Calculated properties

Calculations on VFe (Pm3̄m) with r2SCAN yield an average self-force constant of V of 166 N/m and an average self-force constant of Fe of 120 N/m.
With PET-OMAD-S (machine-learned potential), we obtain for BeCd₄S₅ (I4̄m2) a shear modulus (VRH average) of 21.60 GPa, a VRH-averaged elastic modulus E of 58.34 GPa, an elastic stiffness c11 of 96.02 GPa, an elastic stiffness c12 of 36.79 GPa, an elastic stiffness c13 of 57.62 GPa and an elastic stiffness c33 of 92.01 GPa.
Calculations on Zn2TeS (P-4m2) with r2SCAN yield a 3p-projected electron count per S site in the occupied bands of 5.2 and a mean energy of the filled sulfur 3p states measured from the valence band edge of -3.23 eV.
With r2SCAN, we obtain for Ti5Rh6Pd (Immm) a plasma energy of 2.67 eV, a r.m.s. Fermi speed of 2.41 ×10⁵ m/s, a ρλ of 18.8 ×10⁻¹⁶ Ω m², a min. plasma freq. of 2.36 eV, a highest plasma frequency ωp in any direction of 3.11 eV and a ρλ along the most favorable axis of 12.9 ×10⁻¹⁶ Ω m².
With r2SCAN+rVV10, we obtain for YAgP₂Se₆ (P3̄1c) a Vzz at the Se nucleus of 44.5 ×10²¹ V/m² and an electric field gradient asymmetry η at the selenium nucleus of 0.13.
Calculations on holes in the valence band of PbZnF₆ (R3̄) with HSE06 with spin–orbit coupling yield a S at carrier concentration 1e+18 cm⁻³ and T = 600 K of 813 uV/K, a S at carrier concentration 1e+19 cm⁻³ and T = 600 K of 614 uV/K, a S at carrier concentration 1e+20 cm⁻³ and T = 600 K of 416 uV/K and a S at carrier concentration 1e+21 cm⁻³ and T = 600 K of 217 uV/K.
Calculations on Na₃UCl₇ (P1) with r2SCAN+U yield a modulus of the U atomic spin moment with SO coupling of 1.77 μ_B and a net spin moment with SOC of 1.90 μB per formula unit.
With PBEsol, at the ground state's structure, we obtain for gadolinium aluminum garnet (Gd₃Al₅O₁₂) a predicted Ce³⁺ 5d level position below the host CBM of 0.58 eV.
With HSE06, we obtain for NbNi4Ga (C2/m) (-2% biaxial strain in the (010) plane) (remark: doubtful: it relaxed to a cell whose proportions differ from the given one's by over 8%) a calculated Eg of 0.0 eV.
Calculations on the orthorhombic Hf₃AlN(010)/trigonal Se(101̄0) interface with r2SCAN+rVV10 yield a shortest nearest-neighbour distance across the interface of 2.58 Å and an interface dipole barrier of -0.50 eV.
With r2SCAN+rVV10, we obtain for 3R-ZrCl₂ (temperature: 600 K) a cutoff frequency for 50% of the phonon heat transport in 100 nm grains of 101 cm^-1 and a cutoff frequency for 90% of the phonon heat transport in 100 nm grains of 154 cm^-1.
With r2SCAN+U+rVV10, we obtain for MgMoF₆ (C2/m) a largest sphere-integrated spin magnetic moment of 1.10 μ_B.
With r2SCAN, with independent particles, we obtain for Sc₃ZrO (P4/mmm) a thin-film extinction coefficient (k) at λ = 193 nm of 1.51 and a n (film, λ = 193 nm) of 1.13.
With r2SCAN, we obtain for PdSe₂S₂ (P1̄) a C11 of 76.6 GPa, a C12 of 24.8 GPa, a C13 of 24.4 GPa, a C22 of 63.0 GPa, a C23 of 26.2 GPa and a C33 of 86.9 GPa.
Calculations on Zn3MnFe8O16 (P-4m2) with r2SCAN+U yield a CBM effective mass of 2.50 m_0.
Calculations on Sc₉Sn₃C₂ (P3̄m1) with r2SCAN yield a magnetic moment at the C site of -0.06 μ_B.
Calculations on Ba6Sn2Ge (P-62m) with r2SCAN yield a nearest-neighbour bond length d(Ba–Sn) of 3.48 Å and a nearest-neighbour bond length d(Ba–Ge) of 3.50 Å.
With r2SCAN, we obtain for Mg5Pd2Zn (Pbam) a N_4d(EF) of Pd in states/(eV·Pd atom) of 0.11 and a N_3d(EF) of Zn in states/(eV·Zn atom) of 0.005.
Calculations on VSCl (C2/m) with r2SCAN+rVV10 yield a modulus of rigidity (G) of 22 GPa and a Young modulus of 55 GPa.
Calculations on a neutral vacant Se site in ordered CrS₁.₅Se₀.₅ (P3m1) (simulation box of 24 atoms) with LAK (remark: doubtful: the cells may be in different spin or electronic states, so their differences needn't come from the stated change) yield a calculated HOMO-LUMO energy gap ΔEHL of 0.000 eV.
With r2SCAN, we obtain for SrCaZnAl (Amm2) a C44 of 19.8 GPa, a C55 of 11.2 GPa and a C66 of 21.6 GPa.
With HSE06, we obtain for a complex of a vacant La site and F substituting for O in hexagonal La₂O₃ (remark: the host may rearrange around F_O–v_La(0); F_O–v_La can rearrange into a lower defect; the host may rearrange around v_La(-1)) a pairing energy for F_{O}⁺ + Va_{La}⁻ → (F_{O}-Va_{La})⁰ (isolated defects minus complex) of 0.41 eV.
With r2SCAN, we obtain for GdYRh2Ga (Imm2) an average volume per atom of 20 Å3/atom.
With HSE06, we obtain for W₂RuNi (Pmm2) a lowest optical-branch frequency at the BZ center (negative for an imaginary mode) of 43.45 cm^-1.